According to PET-OMat-S (machine-learned potential), tetragonal InGa₂PAs₂ (No. 119) has a unit cell volume (Z = 2) of 295.2 Å³ and a volume per atom of 24.60 Å³. At the PET-OMat-S+D3(BJ) (machine-learned potential) level, CdZn2Te3 (P3m1) shows a unit cell volume (6 atoms) of 181.6 Å³. At the CHGNet 0.3.0 (machine-learned potential) level, monoclinic Fe₃Ni₂ (No. 12) shows a unit cell volume (10 atoms) of 113.9 Å³ and a volume per atom of 11.39 Å³. According to PBEsol, manganese aluminum boride MAB phase (No. 65) has a unit cell volume (Z = 2) of 88.33 Å³ and a volume per atom of 8.833 Å³.